r2SCAN+U gives K4Ba3V4O15 (#166) a unit cell volume (hexagonal axes, Z = 3) of 1498 Å³ and a volume per atom of 19.20 Å³.
PBEsol predicts that Ga2Al3S8 (#12) has a unit-cell volume (Z = 2) of 476.6 Å³.
r2SCAN predicts that CaNbPt (#216) has a volume of the unit cell of 278.5 Å³ and a number of atoms in the cell of 12.
WC predicts that CuZnN (#216) has a unit cell volume of 129.5 Å³, a number of formula units Z of 4 and a volume per atom of 10.79 Å³.
PBEsol gives Hf3V2C4N (#160) a cell volume (hexagonal axes, 30 atoms) of 322.2 Å³.
PET-OMat-S (machine-learned potential) predicts that Co3RuNi2Ga6 (#107) has a volume of the conventional unit cell (24 atoms) of 299.3 Å³.
PET-OMat-S (machine-learned potential) predicts that VZrCN (#99) has a unit cell volume of 87.79 Å³ and a number of formula units Z of 2.
PET-MAD-S 1.6 (machine-learned potential) gives sodium bisulfide (#160) a unit cell volume (hexagonal axes) of 152.3 Å³ and a number of atoms in the cell of 9.
r2SCAN gives Cs2NiAs2 (Cmcm) a unit cell volume of 726.6 Å³ and a number of formula units Z of 4.
TM predicts that NbWAsP (#44) has a unit cell volume (Z = 2) of 125.9 Å³ and a volume per atom of 15.74 Å³.
rev-vdW-DF2 gives TaTiVWS8 (#10) a unit-cell volume of 217.9 Å³, a number of formula units Z of 1 and a volume per atom of 18.16 Å³.
SevenNet-0 (machine-learned potential) predicts that AlFe3O6 (#146) has a unit cell volume (hexagonal axes, 30 atoms) of 304.1 Å³ and a volume per atom of 10.14 Å³.
r2SCAN predicts that Cs3AsO4 (I-43m) has a cell volume V of 392.8 Å³, a number of formula units Z of 2 and a volume per atom of 24.55 Å³.
MACE-MPA-0 (machine-learned potential) gives VRuCrPt (Pmmm) a cell volume (Z = 1) of 55.34 Å³.
PBE+D3(BJ) predicts that SnSSe (#160) has a unit-cell volume (hexagonal axes) of 203.3 Å³ and a number of formula units Z of 3.
HSE06 gives CaEuMg4Cu4 (#2) a conventional cell volume of 224.7 Å³ and a number of formula units Z of 1.